Simulation summary

Task: estimate the PBEsol result for the TiTa$_{8}$ (100) surface (I4/mmm, No. 139) (d$_{slab}$ = 19.6 Å).
Answer: workfunction 3.93 eV

Task: estimate the r²SCAN result for the Sr$_{4}$Cu$_{3}$Mn$_{2}$O$_{4}$S$_{4}$ (001) surface (Ibam, No. 72) (a half-occupied layer of Cu termination above 2 S).
Answer: workfunction 4.66 eV

Task: estimate the r²SCAN result for the (001) surface of Ni3Sb (Pmmn) (ending in NiSb over 2 Ni).
Answer: workfunction 4.67 eV

Task: estimate the r²SCAN result for the La$_{2}$Cu$_{2}$GeSi (0001) surface (P$\bar{6}$m2, No. 187) (a half-occupied layer of La termination above CuGe).
Answer: workfunction 1.79 eV

Q: What does TM give for the (0001) surface of NbIr3 (P63/mmc) (8.9 Å film)?
A: The workfunction is 5.35 eV.

Task: estimate the r²SCAN result for the CaRu$_{2}$As$_{2}$ (101) surface (I4/mmm, No. 139) (As termination above Ru).
Answer: workfunction 4.59 eV

Q: What does r²SCAN give for the Zr$_{4}$TaAl$_{3}$ (310) surface (I4/mcm, No. 140)?
A: The workfunction is 3.94 eV.

Task: estimate the r2SCAN+rVV10 result for the Co$_{3}$Ga (100) surface (I4/mmm, No. 139) (d$_{slab}$ = 5.4 Å).
Answer: workfunction 4.41 eV